compound & symmetry & system & method & result \\
\hline
K2BrCl & Cmmm & - & DFT-r2SCAN & minimum optical phonon frequency ω$_{min}$ at the Γ point (imaginary modes negative) 14.20 cm-1; orientationally averaged electronic relative permittivity ε$_r$,∞ 1.890; long-wavelength refractive index n$_∞$ averaged over polarisation directions 1.375 \\
NiAs-type AlP & P63/mmc & at 4 GPa & DFT-r2SCAN & minimum optical phonon frequency ω$_{min}$ at the Γ point (imaginary modes negative) 201.8 cm-1 \\
titanium orthosilicate (TiSiO$_4$) & No. 216 & - & MACE-MPA-0 (machine-learned potential) & minimum optical phonon frequency ω$_{min}$ at the Γ point (imaginary modes negative) -57.94 cm-1 \\
tungsten trioxide (WO$_3$) & No. 60 & -0.5% uniaxial deformation along [100] & DFT-r2SCAN & minimum optical phonon frequency ω$_{min}$ at the Γ point (imaginary modes negative) -30.39 cm-1 \\
ordered Cs$_2$Te$_{0.5}$Se$_{0.5}$ & No. 123 & - & vdW-DF-cx & minimum optical phonon frequency ω$_{min}$ at the Γ point (imaginary modes negative) 36.54 cm-1 \\
In2Al4P3Sb3 & P3m1 & -3% biaxial strain in the (11-20) plane & DFT-PBEsol & minimum optical phonon frequency ω$_{min}$ at the Γ point (imaginary modes negative) 20.91 cm-1 \\
ZrNi6Al & P4/mmm & +1.5% biaxial strain in the (110) plane & EAM (force field) & minimum optical phonon frequency ω$_{min}$ at the Γ point (imaginary modes negative) 104.5 cm-1 \\
Co$_2$GaHf & No. 123 & +3% (001) biaxial strain & DFT-PBEsol & minimum optical phonon frequency ω$_{min}$ at the Γ point (imaginary modes negative) 115.2 cm-1 \\
BiMnRu$_2$ & No. 225 & with the lattice vectors of MnRu$_2$Sb & SevenNet-0 (machine-learned potential) & minimum optical phonon frequency ω$_{min}$ at the Γ point (imaginary modes negative) 122.0 cm-1 \\
Zn6SeSTe4 & I222 & -2.4% biaxial strain in the (010) plane, other dimensions held & PET-OMat-S+D3(BJ) (machine-learned potential) & minimum optical phonon frequency ω$_{min}$ at the Γ point (imaginary modes negative) 49.45 cm-1 \\
OSn$_2$Ti$_5$Zr & No. 8 & - & SevenNet-0 (machine-learned potential) & minimum optical phonon frequency ω$_{min}$ at the Γ point (imaginary modes negative) 55.48 cm-1 \\
ordered ScP$_{0.25}$As$_{0.75}$ & No. 65 & +3% uniaxial deformation along [010] & DFT-PBEsol & minimum optical phonon frequency ω$_{min}$ at the Γ point (imaginary modes negative) 110.3 cm-1 \\
AlAsIn$_2$Sb$_2$ & No. 156 & +1% (0001) biaxial strain & DFT-r2SCAN & minimum optical phonon frequency ω$_{min}$ at the Γ point (imaginary modes negative) 26.01 cm-1 \\
dinickel boride (Ni$_2$B) & No. 140 & P = 8 GPa & CHGNet 0.3.0 (machine-learned potential) & minimum optical phonon frequency ω$_{min}$ at the Γ point (imaginary modes negative) -253.9 cm-1 \\
Nb3C2 & R-3c & - & DFT-PBEsol & minimum optical phonon frequency ω$_{min}$ at the Γ point (imaginary modes negative) 159.2 cm-1; 300 K lattice-scattering resistivity in the basal plane 62.43 micro-ohm cm; 300 K lattice-scattering resistivity along c 25.21 micro-ohm cm; λ$_{ep}$ 0.668; electron mean free path at 300 K 3.141 nm \\
C$_4$SnTa$_3$ & No. 6 & - & PET-OMat-S (machine-learned potential) & minimum optical phonon frequency ω$_{min}$ at the Γ point (imaginary modes negative) 51.63 cm-1 \\
Ag$_2$O$_4$PTl & No. 121 & with the lattice vectors of Na$_2$TlPO$_4$ & HSEsol & minimum optical phonon frequency ω$_{min}$ at the Γ point (imaginary modes negative) -28.57 cm-1 \\
Cs$_2$Pb$_2$Se$_4$Sr & No. 12 & -0.5% (001) biaxial strain & DFT-r2SCAN & minimum optical phonon frequency ω$_{min}$ at the Γ point (imaginary modes negative) 27.03 cm-1; orientationally averaged electronic relative permittivity ε$_r$,∞ 5.406; long-wavelength refractive index n$_∞$ averaged over polarisation directions 2.325 \\
AuI$_2$Rb$_3$ & No. 139 & - & rev-vdW-DF2 & minimum optical phonon frequency ω$_{min}$ at the Γ point (imaginary modes negative) 22.89 cm-1 \\
C$_6$H$_4$N$_2$Se & No. 14 & P = 1.5 GPa & rVV10 & minimum optical phonon frequency ω$_{min}$ at the Γ point (imaginary modes negative) 37.70 cm-1 \\
ScPdAg & Cmcm & +1.5% shear strain between [010] and [100] & DFT-r2SCAN & minimum optical phonon frequency ω$_{min}$ at the Γ point (imaginary modes negative) 59.24 cm-1 \\
As$_7$P$_5$Ru$_3$ & No. 1 & +1% uniaxial deformation along [010] & DFT-r2SCAN & minimum optical phonon frequency ω$_{min}$ at the Γ point (imaginary modes negative) 124.9 cm-1 \\
C$_2$MoN$_2$Nb$_3$ & No. 123 & - & DFT-PBEsol & minimum optical phonon frequency ω$_{min}$ at the Γ point (imaginary modes negative) -149.5 cm-1 \\
AlLu$_2$Si$_2$ & No. 71 & - & DFT-HSE06 & minimum optical phonon frequency ω$_{min}$ at the Γ point (imaginary modes negative) 97.39 cm-1 \\